DFT results

We ran hybrid DFT (HSE06) on triclinic PrB2O4Cl (P-1, no. 2) (remark: 4f levels left out) and found that its theoretical band gap is 6.60 eV. We ran hybrid DFT (HSE06) on orthorhombic Hf3Co3Ni3In2Ga (Imm2, no. 44) and found that its theoretical band gap is 0.00 eV. When monoclinic Tl3Rh2NpSe6 (C2/m, no. 12) is calculated with hybrid DFT (HSE06), the theoretical band gap is 0.00 eV. When cubic Ba12CaAu6 (Im-3, no. 204) is calculated with DFT (r2SCAN), the theoretical band gap is 0.00 eV. When Mg4CuAg2 (R-3m) is calculated with hybrid DFT (HSE06), the theoretical band gap is 0.00 eV. As measured, SrO (phase not stated) has a band gap of 5.7 eV (indirect, approximate). We ran optB88-vdW on zinc-blende SrO and found that its theoretical band gap is 2.53 eV. When tetragonal LiBTe2 (I-42d, no. 122) is calculated with HSE06+D3, the theoretical band gap is 1.58 eV. When triclinic Cu3AgZn2Si2S8 (P1, no. 1) is calculated with hybrid DFT (HSE06), the theoretical band gap is 2.64 eV. When triclinic C18H10Cl2 (P-1, no. 2) (external pressure of 6 GPa) is calculated with GW (G0W0@PBE), the theoretical band gap is 1.80 eV. When rhombohedral Sr2AuP (R-3m, no. 166) is calculated with hybrid DFT (HSE06), the theoretical band gap is 1.02 eV. We ran DFT (r2SCAN) on orthorhombic Sr2CaPd (Pnma, no. 62) and found that its theoretical band gap is 0.00 eV. When orthorhombic CoNi4 (Immm, no. 71) is calculated with vdW-DF2, the theoretical band gap is 0.00 eV.